PET-OMat-S (machine-learned potential) run on Ag3Ti2 in Cmcm finished: volume of the unit cell (Z = 4) = 345.2 Å³, volume per atom = 17.26 Å³
PBE+D3(BJ) run on BiI2S2Sb in Pmn21 finished: volume of the unit cell = 352.6 Å³, number of atoms in the cell = 12
MACE-MPA-0 (machine-learned potential) run on RbBiTe2 in P63/mmc finished: volume of the unit cell = 320.0 Å³, number of formula units Z = 2, volume per atom = 40.00 Å³
GGA-PBEsol run on MnP-type CoP finished: volume of the unit cell = 88.44 Å³, number of atoms in the cell = 8, volume per atom = 11.06 Å³